DFT results

With r2SCAN with spin-orbit coupling, we obtain for TlSnS (space group P-3m1, trigonal) a r²SCAN bandgap E_g with SOC of 0.00 eV and a r2SCAN topological gap of 0.00 eV.

With r2SCAN with spin-orbit coupling, we obtain for Ra3Pb2Se2 (space group R-3m, rhombohedral) a r²SCAN bandgap E_g with SOC of 0.00 eV.

With r2SCAN with spin-orbit coupling, we obtain for Ge2As2Te5 (space group P-3m1, trigonal) a r²SCAN bandgap E_g with SOC of 0.20 eV.

Calculations on BaAuTl3 (space group I4mm, tetragonal) with r2SCAN with spin-orbit coupling yield a r²SCAN bandgap E_g with SOC of 0.00 eV and a r2SCAN topological gap of 0.00 eV.